When In2GaBi [P4/mmm] is calculated with r2SCAN+rVV10, the CIELAB lightness L* is 92, the color coordinate a* is 0.00, the color parameter b* is 1 and the metric chroma C*ab is 1.
When La2Zn4Ga3Si [No. 115] is calculated with r²SCAN, the CIELAB lightness L* is 81, the color coordinate a* is 0.00, the color parameter b* is 1 and the metric chroma C*ab is 1.